Simulation summary

* tetragonal zirconium silicon selenide (ZrSiSe) [P4/nmm]: r²SCAN volume of the conventional unit cell (6 atoms) 112.4 Å³
* orthorhombic Re$_{2}$P [Pnma]: r²SCAN volume of the conventional unit cell 163.6 Å³, number of atoms in the cell 12
* orthorhombic sodium tellurate(VI) (Na$_{2}$TeO$_{4}$) [Pbcn]: HSE volume of the conventional unit cell (Z = 4) 365.4 Å³
* Ag2ScSn [P4/mmm]: LDA volume of the conventional unit cell (Z = 1) 74.29 Å³
* monoclinic BaTa$_{3}$O$_{8}$ [P2$_{1}$/m]: GGA-PBEsol volume of the conventional unit cell 361.4 Å³, number of formula units Z 2
* orthorhombic UTcC$_{2}$ [Pnma]: PET-OMat-S (machine-learned potential) volume of the conventional unit cell (Z = 4) 194.7 Å³
* cubic Ta$_{6}$AgAu [Pm-3]: r²SCAN volume of the conventional unit cell 142.0 Å³, number of formula units Z 1
* orthorhombic In$_{2}$Al$_{2}$As$_{3}$Sb [Amm2]: r²SCAN volume of the conventional unit cell 433.6 Å³, number of formula units Z 2
* cubic Cs$_{2}$AgGdBr$_{6}$ [Fm-3m]: r2SCAN+rVV10 volume of the conventional unit cell 1406 Å³, number of atoms in the cell 40
* tetragonal LiRh$_{2}$NiC [P4/mmm]: GGA-PBEsol volume of the conventional unit cell 58.53 Å³, number of formula units Z 1, volume per atom 11.71 Å³
* thortveitite-type scandium digermanate: HSE volume of the conventional unit cell (Z = 2) 274.1 Å³
* triclinic CuCo$_{2}$(PO$_{4}$)$_{2}$ [P-1]: r2SCAN+U volume of the conventional unit cell 144.8 Å³, number of atoms in the cell 13
* wurtzite CdSe [P63mc]: PBE+D3(BJ) volume of the conventional unit cell 115.4 Å³, number of formula units Z 2, volume per atom 28.86 Å³
* orthorhombic HfTiZr$_{2}$O$_{8}$ [Immm]: r²SCAN volume of the conventional unit cell 292.0 Å³, number of formula units Z 2, volume per atom 12.17 Å³
* tetragonal RhCu$_{4}$ [I4/m]: HSE12s volume of the conventional unit cell (10 atoms) 124.3 Å³, volume per atom 12.43 Å³
* orthorhombic Hf$_{2}$B$_{3}$C [Imm2]: LDA volume of the conventional unit cell 110.9 Å³, number of formula units Z 2
* hexagonal CrCo$_{2}$ [P6$_{3}$/mmc]: r²SCAN volume of the conventional unit cell (Z = 2) 62.38 Å³
* hexagonal In$_{2}$SbCl [P-6m2]: LDA volume of the conventional unit cell 228.5 Å³, number of atoms in the cell 8
* cubic TiV$_{2}$Mn [Fm-3m]: MACE-MPA-0 (machine-learned potential) volume of the conventional unit cell (Z = 4) 212.7 Å³, volume per atom 13.30 Å³
* LaPd2Si3 [P6/mmm]: GGA-PBE volume of the conventional unit cell (6 atoms) 105.6 Å³, volume per atom 17.60 Å³
* orthorhombic Y$_{4}$SbS$_{3}$ [Cmmm]: r²SCAN volume of the conventional unit cell 372.8 Å³, number of formula units Z 2
* CaSeO3 [Pnma]: r²SCAN volume of the conventional unit cell (20 atoms) 288.2 Å³
* trigonal Ga$_{3}$BiSb$_{2}$Se$_{6}$Te$_{3}$ [P31m]: rev-vdW-DF2 volume of the conventional unit cell 398.2 Å³, number of formula units Z 1
* tetragonal BaSrCu$_{4}$O$_{4}$ [I-4m2]: LDA+U volume of the conventional unit cell 292.5 Å³, number of formula units Z 2
* wurtzite aluminium arsenide: SevenNet-l3i5 (machine-learned potential) volume of the conventional unit cell 94.18 Å³, number of formula units Z 2, volume per atom 23.55 Å³
* rhombohedral As$_{3}$Se$_{2}$ [R-3m]: r²SCAN (remark: doubtful: it relaxed to a cell whose proportions differ from the given one's by over 8%) volume of the conventional unit cell (hexagonal axes, Z = 3) 353.1 Å³
* α-tungstia [P4/nmm]: r²SCAN volume of the conventional unit cell (8 atoms) 112.1 Å³, volume per atom 14.01 Å³
* trigonal ScTaP$_{2}$ [P3m1]: GGA-PBEsol volume of the conventional unit cell (16 atoms) 269.6 Å³
* monoclinic HfZr$_{4}$NbN$_{6}$ [Cm]: GGA-PBEsol volume of the conventional unit cell 275.7 Å³, number of atoms in the cell 24
* YSc2N3 [P21/m]: HSE volume of the conventional unit cell (Z = 2) 148.7 Å³
* orthorhombic As$_{3}$N$_{5}$ [Imm2]: GGA-PBEsol volume of the conventional unit cell 181.8 Å³, number of formula units Z 2
* orthorhombic TbNiSn [Pnma]: r²SCAN volume of the conventional unit cell 243.5 Å³, number of formula units Z 4